{"compound": "Nd3SbTe2", "space_group": "Immm, orthorhombic", "method": "r²SCAN", "ΔHf [eV/atom]": -1.64}
{"compound": "Ca2NbMoO6", "space_group": "C2/m", "method": "r2SCAN+U", "K/μ": 2.24, "longitudinal sound velocity [km s⁻¹]": 7.55, "shear wave velocity [km s⁻¹]": 4.00, "average sound velocity [km s⁻¹]": 4.47, "Debye temperature TD [K]": 575, "lower limit of lattice thermal conductivity [W m⁻¹ K⁻¹]": 1.6}
{"compound": "La2Rh3Ir3B4", "space_group": "P2/m, monoclinic", "method": "r²SCAN", "ΔHf [eV/atom]": -0.72}
{"compound": "Cs2KTl3Br6", "space_group": "C2/m, monoclinic", "method": "r2SCAN+rVV10 shifted to the HSE06 gap", "long-wavelength index of refraction": 1.91, "high-frequency dielectric constant ε∞": 3.64, "refractive index at 589 nm": 1.97, "static electronic birefringence": 0.044, "optical birefringence at 589 nm": 0.051, "Vd": 21}